Simulation summary

cubic YSb(100) contact on rhombohedral RbNdS2(10-14) / r²SCAN+rVV10 with HSE06 band edges (remark: this method failed a lab check: a barrier's change between two metals on one substrate; 4f levels left out) / n-type SBH 0.37 eV / p-type SBH 2.70 eV
monoclinic AgInTeS (Cc, no. 9), Va_In / r²SCAN+rVV10 with HSE06 band edges (remark: further charges may be stable) / 0–0 transition energy for electron capture starting from charge state 0 0.78 eV / Franck–Condon shift for electron capture at charge 0 0.64 eV / ⟨ħω⟩ (e⁻ capture, initial q = 0) 15 meV / lower-bound estimate of the Huang–Rhys parameter S for electron trapping in charge state 0 43.8 / classical energy barrier to non-radiative electron capture by the defect in charge state 0 0.01 eV
GeP2S6 (R3) / r²SCAN+rVV10 / bulk elastic modulus 28 GPa
Ti6RhPt5 (C2/m) / DFT (r2SCAN) / stiffness matrix element C44 85.7 GPa / stiffness matrix element C55 108 GPa / stiffness matrix element C66 64.7 GPa / stiffness matrix element C15 -9.7 GPa / stiffness matrix element C25 36.7 GPa / stiffness matrix element C35 -7.4 GPa
NbPtAl2 (P4/mmm), +1.5% uniaxial strain along [001] / WC / N(E) within ~0.2 eV of E_F 0.465 states/eV per atom / average band velocity magnitude at E_F 4.275 10⁵ m/s / uniaxial normal stress (compression negative) 0.500 GPa
hexagonal Ti5Ru (P63/mmc, no. 194) / DFT (r2SCAN) / reflectance at a wavelength of 450 nm 51 % / reflectance at a wavelength of 550 nm 52 % / reflectance at a wavelength of 633 nm 56 % / reflectance at a wavelength of 650 nm 57 %
RbKAu4As2 (I-4) / r²SCAN+rVV10 / conduction-band effective mass parallel to the ab plane 0.73 m_e / m_e* along c 0.14 m_e
hexagonal ordered Ga0.5Al0.5Te (P-6m2, no. 187) / r²SCAN+rVV10 / shear modulus μ 16.3 GPa / Young's modulus E 40.3 GPa / Poisson's ratio (μ) 0.24 / ρ 4.74 g/cm3 / bulk modulus 21.9 GPa / universal anisotropy index A^U 2.3
rhombohedral NbV2C2 (R-3m, no. 166), (11-20) surface plane, 7.5 Å thick layer / DFT (r2SCAN) (remark: doubtful) / E_surf 3.2 J/m^2
tetragonal Sc2VRh5B2 (P4/mbm, no. 127) / DFT (r2SCAN) / average net Bader charge per Sc atom 1.65 e / average net Bader charge per V atom 1.12 e / average net Bader charge per Rh atom -0.84 e / average net Bader charge per B atom -0.12 e
hexagonal TaRhFe (P63/mmc, no. 194) / hybrid DFT (HSE06) / bulk elastic modulus 277 GPa
LaMgAg (P-62m) / DFT (r2SCAN) / average net Bader charge per La atom 1.26 e / average net Bader charge per Mg atom 1.06 e / average net Bader charge per Ag atom -2.32 e
Sc6P3TeS2 (C2/m) / DFT (r2SCAN) / interband imaginary permittivity ε″ at 0.5 eV 13 / interband imaginary permittivity ε″ at 0.75 eV 4.2 / interband imaginary permittivity ε″ at 1 eV 4.4 / interband imaginary permittivity ε″ at 1.25 eV 4.7 / interband imaginary permittivity ε″ at 1.5 eV 3.6 / interband imaginary permittivity ε″ at 2 eV 5.6
cubic Ca2AuSb (Fm-3m, no. 225) / r²SCAN+rVV10 / energy above hull (E_hull) 43 meV per atom / cohesive energy 3.77 eV per atom / ρ 6.42 g/cm3 / formation enthalpy with spin-orbit coupling -0.997 eV per atom
tetragonal ZrPd2Cu (I4/mmm, no. 139) / DFT (r2SCAN) / stiffness matrix element C11 218 GPa / stiffness matrix element C12 155 GPa / stiffness matrix element C13 137 GPa / stiffness matrix element C33 252 GPa / stiffness matrix element C44 76.0 GPa / stiffness matrix element C66 103 GPa
monoclinic C3H3BrN2O3 (P21/m, no. 11) / DFT-LDA / cell volume per atom 11 Å³ per atom
monoclinic ZrO2 (P21/c, no. 14), (F_i–C_O) defect complex / DFT (r2SCAN) (remark: C_O–F_i(+2) can rearrange into a lower defect; C_O–F_i can rearrange into a lower defect) / metastable (+2/+1) double donor level above the valence band 2.50 eV
cubic CdS(110)/tetragonal ScVO4(101) heterojunction / r²SCAN+rVV10 with HSE06 band edges / band offset VBM(CdS) − VBM(ScVO4) 1.80 eV / band offset CBM(CdS) − CBM(ScVO4) -0.23 eV
trigonal Rb6OTe2 (P-3m1, no. 164) / r²SCAN+rVV10 / m_h (∥ ab) 20 m_e / hole effective mass along the c axis 17 m_e
Zr2MoPd (Fm-3m) / DFT (r2SCAN) / ΔE_f -0.4 eV per atom
trigonal SrMgPd2Ge2 (P-3m1, no. 164) / DFT (r2SCAN) / Sr-site V_zz -1.86 ×10²¹ V/m² / EFG asymmetry (Sr) 0.00 / absolute value of the nuclear quadrupole coupling constant of strontium 13.7 MHz / highest Sr NQR frequency 2.29 MHz / Mg-site V_zz 1.43 ×10²¹ V/m² / EFG asymmetry (Mg) 0.00
luzonite-type In0.75Ga0.25As (P-43m, no. 215), Va_Ga, under the most favorable growth conditions for the defect / r²SCAN+rVV10 with HSE06 band edges (remark: further charges may be stable) / defect formation energy at the valence band maximum (q = +3) 2.14 eV / defect formation energy at the valence band maximum (q = +2) 2.34 eV / defect formation energy at the valence band maximum (q = +1) 1.98 eV / defect formation energy at the valence band maximum (q = -1) 3.46 eV / defect formation energy at the valence band maximum (q = -2) 3.78 eV / defect formation energy at the valence band maximum (q = -3) 4.10 eV
cubic BaRhSn (P213, no. 198) / DFT (r2SCAN) / per-atom electron population of the occupied Ba(5p) states 6.0 / DOS-weighted average of E − E_F over occupied Ba 5p states -13.74 eV / per-atom electron population of the occupied Rh(4d) states 8.7 / DOS-weighted average of E − E_F over occupied Rh 4d states -1.94 eV / per-atom electron population of the occupied Sn(5s) states 1.6 / DOS-weighted average of E − E_F over occupied Sn 5s states -7.41 eV
tetragonal SnHg3Se4 (I-42m, no. 121) / DFT (r2SCAN) / ΔE_f -0.2 eV per atom
Cu3AuGe (Cmcm) / DFT (r2SCAN) / per-atom electron population of the occupied Cu(3d) states 9.8 / DOS-weighted average of E − E_F over occupied Cu 3d states -3.21 eV / per-atom electron population of the occupied Au(5d) states 9.7 / DOS-weighted average of E − E_F over occupied Au 5d states -5.01 eV / per-atom electron population of the occupied Ge(4s) states 1.6 / DOS-weighted average of E − E_F over occupied Ge 4s states -9.15 eV
orthorhombic Nb4AuIn (Cmmm, no. 65) / DFT (r2SCAN) / TCR at 300 K 0.36 % per K / resistivity ρ at T = 77 K 2.9 micro-ohm cm / 300 K resistivity of a 8 nm line along the most conductive of the three axes 28 micro-ohm cm / electronic mean free path λ at T = 300 K weighted by contribution to the current 6.9 nm / τ_Drude (300 K) 9.4 fs / electronic thermal conductivity from the Wiedemann–Franz law at 300 K 36 W m⁻¹ K⁻¹
monoclinic Sr2UNpO6 (P21/c, no. 14) / r²SCAN+U / magnetization M 0.5 Bohr magnetons per atom
orthorhombic YAg5Al2 (Immm, no. 71) / DFT (r2SCAN) / bare Drude plasma energy 5.49 eV / lowest bare plasma energy over all polarisations 4.94 eV / lowest volume plasmon energy E_p 10.31 eV / LSPR quality factor −ε′/ε″ (λ = 633 nm) 1.1 / fraction of incident sunlight absorbed by an opaque specimen 31 % / luminous transmittance T_lum for a 10 nm thin film 43 %
tetragonal Y2Ni3AlSi4 (P-4m2, no. 115) / DFT (r2SCAN) / first-neighbor distance r(Ni–Si) 2.28 Å / first-neighbor distance r(Al–Si) 2.46 Å / first-neighbor distance r(Y–Si) 2.98 Å
MgSe0.5S0.5/In0.9375Al0.0625As0.5P0.5 heterostructure (substrate: InP(110)) / HSE06 with spin–orbit coupling / band offset VBM(MgS0.5Se0.5) − VBM(In0.9375Al0.0625As0.5P0.5) -1.83 eV / calculated band gap of MgSe0.5S0.5 3.65 eV / calculated band gap of In0.9375Al0.0625As0.5P0.5 0.998 eV
monoclinic Sc6P2TeSe3 (C2/m, no. 12) / DFT (r2SCAN) / per-atom electron population of the occupied Sc(3d) states 1.9 / DOS-weighted average of E − E_F over occupied Sc 3d states -3.19 eV / per-atom electron population of the occupied P(3p) states 4.1 / DOS-weighted average of E − E_F over occupied P 3p states -3.71 eV / per-atom electron population of the occupied Te(5s) states 1.7 / DOS-weighted average of E − E_F over occupied Te 5s states -12.85 eV
tetragonal VIrCoGe (P4mm, no. 99) / DFT (r2SCAN) (remark: doubtful: the cell is unstable against strain in DFT) / c11 174.0 GPa / c12 304.4 GPa / c13 152.1 GPa / c33 411.9 GPa / c44 48.56 GPa